Simulation summary

| crystal | space group | theory | remark | energy of mixing from YS and YP in the Fm-3m structure [meV/atom] |
|---|---|---|---|---|
| Y2PS | P4/mmm, #123 | DFT-PBEsol | doubtful | -57.50 |